Calculated properties

With r2SCAN, we obtain for Ba5Ag intermetallic in P4/mmm a per-atom electron population of the occupied Ba(5p) states of 6.0, an occupied Ba 5p band center relative to the Fermi level of -14.64 eV, a per-atom electron population of the occupied Ag(4d) states of 9.9 and an occupied Ag 4d band center relative to the Fermi level of -4.70 eV. Calculations on Zr2O3Te in P4/nmm with r²SCAN+rVV10 yield a mean atomic volume of 15.3 Å³/atom. Calculations on Cu2ZnSiS3Te in Cm with HSE06 yield a theoretical Eg^dir of 1.927 eV and a harmonic mean of the directional hole effective masses of 0.701 m_e. Calculations on C10H28ClN5O11S in C2 with r²SCAN+rVV10 yield a conduction-band density-of-states effective mass of 22 m_e, an electron effective density of states (Nc) at 300 K of 2.6e+21 cm^-3, a ΔE to next CB of 1.10 eV, a mdh* of 21 m_e, a valence band effective density of states Nv at 300 K of 2.3e+21 cm^-3 and an energy offset between the first and second valence bands of 0.31 eV. With r2SCAN, we obtain for Ni5RhZn4 in P4/mmm a net magnetic moment μ of 0.19 μB/atom. With r2SCAN, we obtain for the lanthanum scandium zirconium oxide La2ScZrO in P4/mmm a plasma energy ħω_p of 2.98 eV, a √⟨v_F²⟩ of 4.77 ×10⁵ m/s, a ρλ of 27.7 ×10⁻¹⁶ Ω m², a minimum plasma frequency of 2.93 eV, an ωp,max of 3.09 eV and a ρ × λ (best axis) of 26.5 ×10⁻¹⁶ Ω m². Calculations on the sodium calcium scandium fluoride NaCaScF6 in P4_2nm with r2SCAN yield an average Bader charge of Na of 0.91 e, an average Bader charge of Ca of 1.69 e, an average Bader charge of Sc of 2.26 e and an average Bader charge of F of -0.81 e. With r²SCAN with HSE06 band edges, we obtain for an As(Si) center in BeZnSi2P4 in I-4 (2d position, fractional coordinates 0, 0.5, 0.75) a ZPL position for hole capture by a center of charge 0 of 1.57 eV, a dFC (hole capture, initial charge state 0) of 0.18 eV, a mean phonon energy ħω for hole capture at q = 0 of 41 meV, a Huang–Rhys factor S (lower bound, hole capture, q = 0) of 4.3, a classical barrier height Eb for nonradiative h⁺ capture at q = 0 of 2.75 eV and a PL peak position for radiative hole capture by the 0 charge state of 1.40 eV. With r2SCAN, we obtain for CaSiN2 in I-42d (remark: signs depend on the cell's orientation) a piezoelectric constant e14 of 0.49 C m⁻² and a piezoelectric constant e36 of 2.72 C m⁻². Calculations on the thallium cadmium chloride TlCdCl3 in Pnma with r²SCAN+rVV10 yield an avg. on-site spring constant k of Tl of 26 N/m, an avg. on-site spring constant k of Cd of 89 N/m and an avg. on-site spring constant k of Cl of 56 N/m. Calculations on a (010) slab of gallium aluminum antimonide GaAl4Sb5 in Imm2 (top layer AlSb, then AlSb and GaSb, from the bulk band edges) with HSE06 yield a conduction band minimum below the vacuum level of 3.52 eV. With r²SCAN with spin–orbit coupling, we obtain for the potassium silver fluoride K3AgF7 in Cm a MAE per unit volume of 0.17 MJ/m³, an E_MCA of 0.20 meV per magnetic atom and a total spin magnetisation (μ₀M_spin) of 0.06 T. With r2SCAN, we obtain for CuInF6 in R-3 (at 300 K) a κph of 7.2 W/(m K), an isotopically pure lattice thermal conductivity of 7.2 W/(m K), a κ_lat (grain size 100 nm) of 4.9 W/(m K), a lattice thermal diffusivity (D_lat) of 2.6 mm²/s, a CV per unit volume of 2.76 MJ/(m³ K) and a heat-capacity-weighted anharmonic phonon linewidth as a percentage of frequency of 2.5. Calculations on arsenopyrite-type RuAsS with r2SCAN yield a first moment of the normalized ruthenium partial phonon density of states of 225 cm-1, a first moment of the normalized arsenic partial phonon density of states of 209 cm-1 and a first moment of the normalized sulfur partial phonon density of states of 345 cm-1. With r²SCAN+rVV10, we obtain for sanguite (KCuCl3) in P2_1/c a K RMS displacement per axis at 298 K of 0.168 Å, a Cu RMS displacement per axis at 298 K of 0.144 Å and a Cl RMS displacement per axis at 298 K of 0.153 Å. With mBEEF, we obtain for a Si(Ga) center (site 1 of 3) in In3Ga3As2Sb4 in Pmm2 (1/6 substitution) (remark: doubtful: it includes the strain energy of another functional's geometry) a ΔE_sub of 1.30 eV. With r2SCAN, we obtain for Co2NiPd6 intermetallic in Fmmm an absolute value of the nuclear quadrupole coupling constant of nickel of 7.15 MHz and a highest pure quadrupole resonance frequency of nickel of 3.60 MHz. Calculations on Ba12Zn6Al in Im-3 with r2SCAN (remark: metallic, and in good metals electrons carry most of the heat) yield a ratio of bulk modulus to shear modulus of 1.91, a P-wave velocity VP of 2.37 km s⁻¹, a vt of 1.31 km s⁻¹, a vm of 1.46 km s⁻¹, a characteristic Debye temperature Θ of 125 K and a minimum lattice thermal conductivity of 0.23 W/(m K). With r2SCAN, we obtain for BaGaAl intermetallic in Cm an average Bader charge of Ba of 1.13 e, an average Bader charge of Ga of -1.26 e and an average Bader charge of Al of 0.13 e. With r²SCAN+rVV10, we obtain for a-Zr0.91Hf0.09O2 (remark: a learned potential made the glass; this method failed its lab check; its conductivities tend to be low) a κAF(300 K) of 1.06 W/(m K) and a thermal diffusivity κ/(ρc) at 300 K of 0.410 mm²/s. Calculations on the (110) surface of Fe2VSi in Fm-3m (ending in Fe2VSi over Fe2VSi) with r2SCAN yield a surface energy per unit area of 2.39 J m⁻². With HSE06, we obtain for GeV2S4 in C2/m a theoretical E_gap of 0.00 eV. With r²SCAN+rVV10, we obtain for Cs2CeAs2O6 in C2/m a per-atom electron population of the occupied Cs(5p) states of 5.9, a mean energy of the filled cesium 5p states measured from the valence band edge of -7.40 eV, a per-atom electron population of the occupied Ce(5d) states of 1.5, a mean energy of the filled cerium 5d states measured from the valence band edge of -3.59 eV, a per-atom electron population of the occupied Ce(4f) states of 0.9 and a mean energy of the filled cerium 4f states measured from the valence band edge of -1.81 eV. With r2SCAN, we obtain for antiperovskite La3SnC an occupied Sn 5p band center relative to the Fermi level of -1.76 eV, a per-atom electron population of the occupied C(2p) states of 3.1 and an occupied C 2p band center relative to the Fermi level of -1.87 eV.